DFT results

1. LaAgO2 (P63/mmc, No. 194): BLYP unit cell volume 164.1 Å³, number of atoms in the cell 8
2. K2CaHfS4 (P2/m, No. 10): sX-LDA unit cell volume 186.3 Å³, number of formula units Z 1